Ni2In3 (space group P-3m1) / DFT-LDA / volume of the unit cell (Z = 1) 84.35 Å³ / volume per atom 16.87 Å³
Rh2NiInC (space group P4/mmm) / HSE03 / volume of the conventional unit cell 63.88 Å³ / number of atoms in the cell 5
Cu4P4As3N5 (space group P1) / PET-MAD-S 1.6 (machine-learned potential) / unit cell volume (16 atoms) 220.4 Å³ / volume per atom 13.77 Å³
Hf2S2SeTe (space group Pm) / PET-OMat-S+D3(BJ) (machine-learned potential) / conventional cell volume 145.8 Å³ / number of atoms in the cell 6
NiSi2 (space group Fm-3m) / DFT (PBE) / unit cell volume (12 atoms) 161.3 Å³
Ti2Pd2GaSb (space group Fdd2) / hybrid DFT (HSE06) / unit cell volume 881.1 Å³ / number of formula units Z 8 / volume per atom 18.36 Å³
AgGa3As2Se2 (space group P-4m2) / DFT (r2SCAN) / cell volume (8 atoms) 190.9 Å³
AgCu2Bi4 (space group R-3m) / HISS / volume of the conventional unit cell (hexagonal axes, 21 atoms) 515.7 Å³ / volume per atom 24.56 Å³
hexagonal MoP / SevenNet-0 (machine-learned potential) / unit cell volume 29.20 Å³ / number of atoms in the cell 2 / volume per atom 14.60 Å³
La2Fe14C (space group P4_2/mnm) / DFT (r2SCAN) / conventional cell volume 947.2 Å³ / number of atoms in the cell 68
YAg2Al3 (space group P6/mmm) / DFT (PBEsol) / volume of the conventional unit cell (6 atoms) 110.0 Å³
BaSrTi2O6 (space group Imm2) / PET-OMat-S (machine-learned potential) / unit cell volume 259.1 Å³ / number of atoms in the cell 20 / volume per atom 12.95 Å³
TeOF2 (space group P2_1) / DFT (r2SCAN) / unit-cell volume 245.6 Å³ / number of atoms in the cell 16
Ge5Sn (space group I-4m2) / DFT (PBE) / volume of the conventional unit cell (Z = 2) 313.1 Å³ / volume per atom 26.09 Å³
TiP (space group Fm-3m) / DFT (PBEsol) / cell volume (Z = 4) 119.9 Å³
Ag2CdPbS2Se2 (space group Fmm2) / hybrid DFT (HSE06) / unit cell volume (32 atoms) 869.6 Å³ / volume per atom 27.18 Å³
ScGa2AlO6 (space group R3) / MACE-MPA-0 (machine-learned potential) / unit cell volume (hexagonal axes, 30 atoms) 302.7 Å³
cubic perovskite KMgF3 / DFT (PBEsol) / unit cell volume (5 atoms) 63.43 Å³
Mg4SnSe5 (space group R-3m) / DFT (r2SCAN) / volume of the conventional unit cell (hexagonal axes, 30 atoms) 655.8 Å³ / volume per atom 21.86 Å³
RuSbAs (space group Pmn21) / DFT (r2SCAN) / volume of the conventional unit cell (6 atoms) 114.9 Å³ / volume per atom 19.15 Å³
TiNbCu (space group P4/nmm) / DFT (PBEsol) / volume of the conventional unit cell (Z = 2) 90.37 Å³
Ba2InGaO5 (space group Cm) / SG4 / unit-cell volume 285.8 Å³ / number of atoms in the cell 18
MnCuS2 (space group R-3m) / DFT (r2SCAN) (remark: doubtful: it relaxed to a cell whose proportions differ from the given one's by over 8%) / conventional cell volume (hexagonal axes, Z = 3) 230.3 Å³
Li2TlAsO4 (space group I-42m) / hybrid DFT (HSE06) / unit-cell volume 216.2 Å³ / number of formula units Z 2 / volume per atom 13.51 Å³
BaAg2O2 (space group I4_1/amd) / DFT (r2SCAN) / unit cell volume 370.8 Å³ / number of atoms in the cell 20 / volume per atom 18.54 Å³
Ce (space group Fm-3m) / DFT (PBEsol) / volume of the unit cell (4 atoms) 95.25 Å³ / volume per atom 23.81 Å³
Sc2Cd2C (space group R-3m) / DFT (r2SCAN) / conventional cell volume (hexagonal axes, 15 atoms) 284.8 Å³ / volume per atom 18.99 Å³
Ca5Sb2Te3Cl10 (space group R-3m) / r²SCAN+rVV10 / unit cell volume (hexagonal axes, Z = 3) 1736 Å³
LiLaSe2 (space group R-3m) / hybrid DFT (HSE06) / unit-cell volume (hexagonal axes) 309.7 Å³ / number of formula units Z 3
Co4NiCu (space group P3m1) / DFT (PBEsol) / volume of the conventional unit cell 63.17 Å³ / number of atoms in the cell 6 / volume per atom 10.53 Å³
NaTlN (space group C2/m) / DFT (r2SCAN) / cell volume V (12 atoms) 251.9 Å³
ZrNi3Ge2 (space group C2/m) / DFT (r2SCAN) / unit-cell volume (36 atoms) 498.2 Å³ / volume per atom 13.84 Å³